{"compound": "Cu₂InGaSe₄", "space_group": "I4̄", "method": "r²SCAN", "Froehlich coupling parameter of the electron polaron": 0.099, "conduction-band polaron binding energy [meV]": 2.6, "polaron-renormalized electron effective mass [m_0]": 0.052, "hole Fröhlich coupling constant": 0.344, "hole-polaron binding energy E_b [meV]": 9.2, "averaged LO-phonon energy E_LO [meV]": 27}
{"compound": "SrAs₂O₆", "space_group": "P3̄1m", "system": "Nd_Sr center", "method": "r2SCAN with HSE06 band edges", "number of unpaired non-4f electrons (q = +1)": 0.00, "number of unpaired non-4f electrons (q = 0)": 1, "number of unpaired non-4f electrons (q = -1)": 0.00}
{"compound": "Ba₂SmReO₆", "space_group": "Fm3̄m", "method": "r²SCAN", "V/N [Å³/atom]": 15.3}
{"compound": "Ca₂(Se₂O₅)(SeO₃)", "space_group": "P1̄", "system": "Liᵢ center, in the growth limit that most favours this defect", "method": "r2SCAN with HSE06 band edges", "remark": "further charges may be stable", "formation energy E_f of the defect with charge +1 for a Fermi level at the top of the valence band [eV]": -1.26, "formation energy E_f of the defect with charge 0 for a Fermi level at the top of the valence band [eV]": 1.54}